First-principles data

compound & space group & system & functional & result \\
\hline
La₅Sb₄I & Immm & (011) facet & r²SCAN+rVV10 & work function 3.0 eV \\
SrIn₂N₂ & P6₃/mmc & evaluated at temperature T = 600 K & r2SCAN meta-GGA & lattice thermal conductivity (a) 7.3 W/(m K); lattice thermal conductivity (b) 7.3 W/(m K); lattice thermal conductivity (c) 4.9 W/(m K) \\